DFT results

Task: estimate the r2SCAN+SOC result for rhombohedral Ta2Mn3Ir (#166).
Answer: local orbital moment on Mn for spin quantisation along the a axis 0.030 μ_B